Calculated properties

r2SCAN with HSE06 band edges predicts that the point defect N_{Se} in Zn3GaAlSe6 (#146) (site 9b at 0.0 0.34 0.13) (remark: further charges may be stable) has an unpaired electron count at charge 0 of 1 and an unpaired electron count at charge -1 of 0.00.
r2SCAN+rVV10 gives Sb2Se3 (#164) a formation energy per atom of -0.3 eV per atom. In experiments on Sb2Se3 (orthorhombic, Pnma), the formation enthalpy is -127.6 kJ/mol (298 K).
r²SCAN predicts that Zr2CuP (#38) has a DOS at E_F of 0.53 per eV per atom.
r2SCAN+rVV10 predicts that C17H13CuN3O6 (#5) has a formation energy per atom of -0.2 eV per atom.
r²SCAN predicts that Ba6PuO8 (#225) has an unsigned on-site spin magnetic moment (Pu, w/ SOC) of 3.38 Bohr magnetons.
r2SCAN with HSE06 band edges gives the point defect V_{Mg} in MgGa4O7 (#15) (remark: further charges may be stable) a ZPL position for electron capture by a center of charge -1 of 2.44 eV, a Franck–Condon shift for electron capture at charge -1 of 0.77 eV, an average phonon energy for electron capture in charge state -1 of 59 meV, a classical ΔE_b for nonradiative electron capture at charge -1 of 0.91 eV, a free-to-bound emission peak (radiative electron capture, initial q = -1) of 1.67 eV and a PL FWHM (300 K, electron capture, initial charge -1) of 0.55 eV.
r²SCAN gives LaRh3Si2 (#74) a T_c (μ* = 0.10) of 0.00 K and a T_c (μ* = 0.16) of 0.00 K.
HSE06 predicts that the (010) surface of Mn2As2O7 (C2/m) (ending in Mn over 2 O, from the bulk band edges) has an E_vac − E_CBM of 3.4 eV.